First-principles data

Zn3In2Te6 (R3, rhombohedral) was studied in r²SCAN+rVV10, where its CBM effective mass equals 0.17 m_e.

Ca5In4Al (P4/mmm, tetragonal) (on the lattice of Ca5Mg4Al) was studied in rev-vdW-DF2, where its density of states within about 0.2 eV of the Fermi energy equals 0.480 states/eV per atom.